Compound  Symmetry  Theory  Effective mass of holes in the a–b plane [m₀]
Cs4Hg3Cl10  I4/mmm, no. 139  r²SCAN+rVV10  0.49